First-principles data

CoMnB [Fmmm, No. 69] was studied in SevenNet-0 (machine-learned potential), where its unit cell volume equals 213.1 Å³ and its number of atoms in the cell equals 24.

Mn3Al [Fm-3m, No. 225] was studied in LDA (remark: not the ground state; doubtful), where its unit cell volume (Z = 4) equals 173.1 Å³.

Sb2NiCS2 [Cm, No. 8] was studied in HSE, where its unit cell volume equals 225.7 Å³ and its number of atoms in the cell equals 12.

Within HSE, Ba2SrZn [Cmm2, No. 35] is found to have a volume of the conventional unit cell of 385.9 Å³ and a number of atoms in the cell of 8.